- C4Co (space group Fmmm): r2SCAN+rVV10 formation energy from the elements 0.3 eV per atom
- CaCdP2Sr (space group Cmc21): r2SCAN+rVV10 shifted to the HSE06 gap calculated absorption onset energy minus bandgap 0.22 eV, E_onset (direct absorption, α = 10/μm) 2.67 eV, direct-transition absorption coefficient α(589 nm) 1.8 per μm, η_max of an ideal 0.5 μm thick solar cell (direct transitions only) 20.0 %
- ordered Ba0.4Sr0.4Ca0.2TiO3 (space group Pm): hybrid DFT (HSE06) calculated electronic band gap 3.4 eV
- Au14GaZn (space group Cmmm): DFT (r2SCAN) mean Bader atomic volume of gold 17.9 Å^3, mean Bader atomic volume of zinc 11.5 Å^3, mean Bader atomic volume of gallium 12.6 Å^3
- rhenium heptafluoride (space group P-1): hybrid DFT (HSE06) calculated electronic band gap 4.4 eV
- InMgSn3 (space group Ama2): DFT (r2SCAN) 450 nm reflectance 66 %, 550 nm reflectance 66 %, 633 nm reflectance 66 %, 650 nm reflectance 66 %
- Au4GeInSb2 (space group Fmmm): DFT (r2SCAN) average volume per atom 22 Å^3/atom
- CCs3O8V (space group Cm), T/K = 300: DFT (r2SCAN) frequency below which phonons contribute 50% of κL in 100 nm grains 28 cm^-1, frequency below which phonons contribute 90% of κL in 100 nm grains 72 cm^-1
- CrFCl2 (space group Immm), +2% biaxial strain in the (001) plane, other dimensions held: r2SCAN+rVV10 total magnetic moment per atom 0.8 μB/atom
- Ca3Cr3N5 (space group P-1): DFT (r2SCAN) vibrational free energy F_vib at T = 50 K 61 meV/atom, vibrational free energy F_vib at T = 100 K 59 meV/atom, vibrational free energy F_vib at T = 200 K 50 meV/atom, vibrational free energy F_vib at T = 298 K 33 meV/atom, vibrational free energy F_vib at T = 600 K -57 meV/atom, vibrational free energy F_vib at T = 1000 K -233 meV/atom
- La4Mg7Sn6 (space group C2/m): DFT (r2SCAN) total magnetic moment per atom 0.0 μB/atom
- CrSiF6·4H2O (space group P21/c): r2SCAN+U+rVV10 2p-projected electron count per O site in the occupied bands 5.0, oxygen 2p band centre (filled states only, valence band top at zero) -6.90 eV, 2p-projected electron count per F site in the occupied bands 5.6, fluorine 2p band centre (filled states only, valence band top at zero) -6.47 eV
- cubic InSb(110)/Ruddlesden-Popper Ba2ZrS4(001): r2SCAN+rVV10 with HSE06 band edges valence band lineup (film measured from the substrate) 1.19 eV, conduction band lineup (film measured from the substrate) -0.0837 eV
- calcium indium sulfide (space group Cccm): DFT (PBEsol) (remark: without LO-TO splitting) highest optical phonon frequency at Γ 366 cm^-1
- zinc-blende BeS (space group F-43m), on the r2SCAN structure: G₀W₀@PBE calculated electronic band gap 4.7 eV [measured: band gap = 5.5 eV]
- FeIn2O8Pu (space group Cmmm): r2SCAN+U shifted to the HSE06 gap refractive index n (λ → ∞) 2.45, high-frequency dielectric constant ε∞ 6.00, index of refraction at 589 nm 2.99, long-wavelength birefringence 0.420, refractive-index anisotropy at 589 nm 1.190, E_onset (direct absorption, α = 1/μm) 2.04 eV
- Ca3Pt4Zn4 (space group Immm): DFT (r2SCAN) Fermi-level DOS including spin-orbit effects 0.38 per eV per atom, atomisation energy per atom including spin-orbit effects 3.74 eV per atom
- CaK2Te4Th (space group P2/m): r2SCAN+rVV10 average volume per atom 37 Å^3/atom
- GaSr2Zn (space group P4/mmm): DFT (r2SCAN) interband imaginary permittivity ε″ at 0.5 eV 60, interband imaginary permittivity ε″ at 0.75 eV 50, interband imaginary permittivity ε″ at 1 eV 27, interband imaginary permittivity ε″ at 1.25 eV 15, interband imaginary permittivity ε″ at 1.5 eV 12, interband imaginary permittivity ε″ at 2 eV 13
- Mo4(P4O13)(PO4)(P2O7) (space group P-1): r2SCAN+U average volume per atom 14 Å^3/atom
- In3IrRh2Y3 (space group P-62m): DFT (r2SCAN) avg. Bader charge (Y) 1.68 e, avg. Bader charge (Rh) -1.67 e, avg. Bader charge (Ir) -1.72 e, avg. Bader charge (In) 0.01 e
- In3Bi2 (space group C2/c): r2SCAN+rVV10 unscreened intraband plasma energy 4.17 eV, lowest of the three principal unscreened plasma energies 3.44 eV, lowest plasmon energy ħω_pl 11.93 eV, negative of the ratio of the real to the imaginary part of the permittivity at 633 nm 0.41, solar absorptance at zero transmittance 31 %, daylight transmittance of a 10 nm film 14 %
- Ga4Mg7Sr3 (space group C2/m): DFT (r2SCAN) interband imaginary permittivity ε″ at 0.5 eV 60, interband imaginary permittivity ε″ at 0.75 eV 53, interband imaginary permittivity ε″ at 1 eV 46, interband imaginary permittivity ε″ at 1.25 eV 32, interband imaginary permittivity ε″ at 1.5 eV 25, interband imaginary permittivity ε″ at 2 eV 16
- chalcopyrite magnesium germanium phosphide, holes in the valence band: r2SCAN with spin–orbit coupling thermopower at 300 K for a doping level of 1e+18 cm⁻³ 423 μV/K, thermopower at 300 K for a doping level of 1e+19 cm⁻³ 245 μV/K, thermopower at 300 K for a doping level of 1e+20 cm⁻³ 138 μV/K, thermopower at 300 K for a doping level of 1e+21 cm⁻³ 63 μV/K
- SnAsS3 (space group C2/m): r2SCAN+rVV10 average volume per atom 24 Å^3/atom
- half-Heusler LiZnP(110)/cubic Ge(110), lattice match 2: r2SCAN+rVV10 with HSE06 band edges valence band lineup (film measured from the substrate) -0.941 eV, conduction band lineup (film measured from the substrate) 0.240 eV
- lead sulfite (space group Pnma): DFT (r2SCAN) frequency of the strongest IR mode 863 cm^-1, maximum IR mode intensity 1215 km/mol, sum of IR intensities 3589 km/mol, frequency of the highest polar LO mode 1011 cm^-1
- C2Ca2F2O6Ra (space group Cmcm): hybrid DFT (HSE06) calculated min. direct gap 6.90 eV, calculated E_gap with SO coupling 6.83 eV, calculated direct gap Eg,dir with spin-orbit coupling included 6.90 eV
- Mg2PtIrO8 (space group Cmmm): DFT (r2SCAN) ρλ along the worst axis 79.4 ×10⁻¹⁶ Ω m²
- YCuS2 (space group P3m1): DFT (r2SCAN) ab-plane hole mass 0.64 m_0, mh* along c 1.2 m_0
- BaO10Sc2Si3 (space group P21/m), substitutional Zr impurity at the Sc site: r2SCAN with HSE06 band edges unpaired-spin count for q = +1 0.00, unpaired-spin count for q = 0 1, unpaired-spin count for q = -1 0.00
- MgZn2WN4 (space group I-42m), holes: HSE06 with spin–orbit coupling thermopower at 600 K for a doping level of 1e+18 cm⁻³ 745 μV/K, thermopower at 600 K for a doping level of 1e+19 cm⁻³ 547 μV/K, thermopower at 600 K for a doping level of 1e+20 cm⁻³ 354 μV/K, thermopower at 600 K for a doping level of 1e+21 cm⁻³ 183 μV/K